Calculated properties

| compound | symmetry | theory | result |
|---|---|---|---|
| BiScTe3 | R3m | r²SCAN+D3(BJ) | unit-cell volume (hexagonal axes, 15 atoms) 472.2 Å³ |
| ZrS2 | P63mc | PBE+D3(BJ) | volume of the conventional unit cell 132.7 Å³; number of formula units Z 2 |
| chalcopyrite MgSiAs2 | I-42d | r²SCAN | volume of the conventional unit cell 374.2 Å³; number of formula units Z 4 |
| Ge3Si | P3m1 | PBE | cell volume 91.28 Å³; number of atoms in the cell 4 |